Computed values

Q: What does DFT (r2SCAN) give for La$_3$Pd$_2$ZnIn$_3$ (space group P-62m, #189) (remark: metallic, and in good metals electrons carry most of the heat)?
A: The K/G is 2.19, the P-wave velocity V$_P$ is 3.88 km s⁻¹, the shear sound velocity is 2.07 km s⁻¹, the average acoustic velocity is 2.31 km s⁻¹, the Debye temperature (Θ$_D$) is 238 K and the κ$_L$,min is 0.53 W/m·K.

Task: estimate the DFT (r2SCAN) result for ordered MgS$_{0.6}$Se$_{0.2}$Te$_{0.2}$ (space group Imm2, #44) (sheared by +4.5% between the [100] and [010] axes).
Answer: strain energy 1.964 meV/atom and shear stress component 0.553 GPa

Q: What does DFT (r2SCAN) give for lanthanum hafnate (space group C2/m, #12)?
A: The CBM effective mass is 0.52 m0.

Q: What does r2SCAN+rVV10 give for osmium-189 Mössbauer spectra of Cs$_2$OsO$_3$ (space group P6$_3$/mmc, #194)?
A: The Os isomer shift relative to a ¹⁸⁹Ir source is -2.62 mm/s.

Task: estimate the HISS result for IrAl$_5$ (space group Pmmm, #47) (+1.6% biaxial strain parallel to (010)) (remark: without LO-TO splitting).
Answer: highest optical phonon frequency at Γ 406 cm⁻¹

Task: estimate the HSE06+SOC result for mobile holes (h⁺) in K$_2$PbP$_4$O$_{12}$ (space group I-4, #82).
Answer: (S²σ/τ)_max at T = 300 K 4.6 ×10¹⁰ W/(m K² s), (S²σ/τ)_max at T = 600 K 11 ×10¹⁰ W/(m K² s) and (S²σ/τ)_max at T = 900 K 13 ×10¹⁰ W/(m K² s)

Q: What does hybrid DFT (HSE06) give for InGeF$_5$ (space group C2/m, #12)?
A: The theoretical direct band gap is 5.11 eV and the theoretical energy gap including spin-orbit interaction is 4.01 eV.

Task: estimate the PBEsol+SOC result for ScMn$_2$Si$_2$ (space group I4/mmm, #139) (same cell size and shape as DyMn$_2$Si$_2$).
Answer: density of states N(E) averaged over approximately E$_F$ ± 0.2 eV 0.596 states/eV per atom, maximum site-projected spin moment 1.866 μ_B and largest orbital moment magnitude on any atom 0.028 μ_B

Q: What does DFT (r2SCAN) give for Nd$_5$Fe$_2$B$_6$ (space group R-3m, #166)?
A: The single-crystal elastic constant C11 is 233 GPa, the single-crystal elastic constant C12 is 35.6 GPa, the single-crystal elastic constant C13 is 35.0 GPa, the single-crystal elastic constant C33 is 86.1 GPa, the single-crystal elastic constant C44 is 43.1 GPa and the single-crystal elastic constant C14 is 0.6 GPa.

Q: What does DD-RSH-CAM give for Y-site Li in cubic yttrium oxide (space group Ia-3, #206) (Wyckoff position 8a (0, 0, 0))?
A: The spectral width of the emission at T = 300 K (e⁻ capture, initial q = -1) is 0.72 eV.

Task: estimate the r2SCAN+rVV10 result for ordered Cs$_{0.4}$Li$_{0.6}$Br (space group C2/m, #12).
Answer: bulk modulus B$_0$ 18 GPa

Q: What does DFT (r2SCAN) give for V$_5$TcSi$_2$ (space group P-4m2, #115)?
A: The average volume per atom is 12.8 A^3/atom.

Task: estimate the optB88-vdW result for Ag$_2$TeI$_6$ (space group P-31m, #162) (remark: without LO-TO splitting).
Answer: highest optical phonon frequency at Γ 142 cm⁻¹

Q: What does DFT (r2SCAN) give for ordered W$_{0.25}$Mo$_{0.75}$B (space group Imm2, #44)?
A: The interband contribution to ε$_2$ at 0.5 eV is 82, the interband contribution to ε$_2$ at 0.75 eV is 63, the interband contribution to ε$_2$ at 1 eV is 53, the interband contribution to ε$_2$ at 1.25 eV is 42, the interband contribution to ε$_2$ at 1.5 eV is 33 and the interband contribution to ε$_2$ at 2 eV is 29.

Q: What does DFT (r2SCAN) give for Pt$_6$AgZn (space group P4/mmm, #123)?
A: The mean Bader basin volume V$_{Bader}$ of Pt is 16.4 Å3, the mean Bader basin volume V$_{Bader}$ of Ag is 13.4 Å3 and the mean Bader basin volume V$_{Bader}$ of Zn is 9.6 Å3.

Task: estimate the r2SCAN+rVV10 result for Ag2InGaTe2Se2 (space group C2).
Answer: distance to the convex hull 24 meV/atom, cohesion energy 3.20 eV per atom, theoretical density 5.86 g cm⁻³ and ΔH$_f$ (incl. SOC) -0.392 eV per atom

Q: What does DFT (r2SCAN) give for Ti$_4$CSb$_2$ (space group I4/mmm, #139)?
A: The logarithmic volume derivative of the magnetic moment is 3.30 and the B is 102 GPa.

Q: What does r2SCAN+rVV10 with HSE06 band edges give for Zn-site Fe in ordered ZnTe$_{0.25}$Se$_{0.75}$ (space group P-43m, #215)?
A: The spectral width of the emission at T = 300 K (e⁻ capture, initial q = +1) is 0.23 eV.

Q: What does DFT (r2SCAN) give for SrPtZn$_2$ (space group R-3m, #166)?
A: The visible light transmittance of a 10 nm film is 45 %, the width of the photon-energy range with hyperbolic dispersion is 0.00 eV and the mean imaginary part of the interband dielectric function from 800 to 2500 nm is 25.

Q: What does DFT (PBEsol) give for Na$_3$InI$_2$Cl$_4$ (space group P-1, #2) (+2% biaxial strain parallel to (001)) (remark: without LO-TO splitting)?
A: The highest optical phonon frequency at Γ is 218 cm⁻¹.

Q: What does DFT (r2SCAN) give for Na$_5$CmO$_4$ (space group Immm, #71)?
A: The distance to the convex hull is 45 meV/atom, the cohesion energy is 3.94 eV per atom, the theoretical density is 4.76 g cm⁻³, the M$_{tot}$ is 0.00 μB per formula unit and the ΔH$_f$ (incl. SOC) is -1.884 eV per atom.

Task: estimate the DFT (r2SCAN) result for largely disordered BaRu on amorphous ZrO2 with 2 O/nm² between them (remark: a learned potential made the glass; this method failed its lab check).
Answer: WF_eff 3.488 eV

Q: What does DFT (LDA) give for SnSi$_5$C$_6$ (space group R3, #146) ([0001] axis strained uniaxially by -2%)?
A: The theoretical E$_g$^dir is 2.735 eV.

Task: estimate the DFT (r2SCAN) result for Zr$_3$Ni$_4$Si$_4$ (space group Immm, #71).
Answer: formation enthalpy -0.91 eV per atom

Task: estimate the r2SCAN+rVV10 result for LaMgTe$_2$ (space group Amm2, #38).
Answer: main component V$_{zz}$ of the EFG tensor at La 9.65 ×10²¹ V/m², unsigned quadrupole coupling constant (QCC) of La 48.1 MHz and highest ν$_{NQR}$(La) 10.3 MHz

Q: What does DFT (r2SCAN) give for tribarium tungstate (space group P1, #1)?
A: The bulk modulus B$_0$ is 95 GPa.

Q: What does DFT (r2SCAN) give for GaN(0001) contacted by ScCu$_2$Ga?
A: The areal energy density of the interface is -0.19 J/m2.

Task: estimate the DFT (r2SCAN) result for Sm$_4$N$_2$S$_3$ (space group C2/m, #12).
Answer: samarium phonon band centre 128 cm⁻¹, nitrogen phonon band centre 463 cm⁻¹ and sulfur phonon band centre 220 cm⁻¹

Q: What does DFT (r2SCAN) give for Ce$_2$Zn$_5$Pb (space group Cmcm, #63)?
A: The electronic density of states N(E$_F$) with SO coupling is 0.58 per eV per atom.

Task: estimate the MACE-MPA-0 (machine-learned potential) result for LiTiPt$_2$ (space group P4/mmm, #123) (remark: without LO-TO splitting).
Answer: highest optical phonon frequency at Γ 467 cm⁻¹

Q: What does DFT (r2SCAN) give for CsAsP2O8 (space group No. 148)?
A: The shortest P–O distance is 1.48 angstrom, the shortest As–O distance is 1.82 angstrom and the shortest Cs–O distance is 3.10 angstrom.

Q: What does a fit to the RPA's screening (on r2SCAN's bands) give for KZnAs (space group P6$_3$/mmc, #194)?
A: The reciprocal screening length is 1.14 Å⁻¹.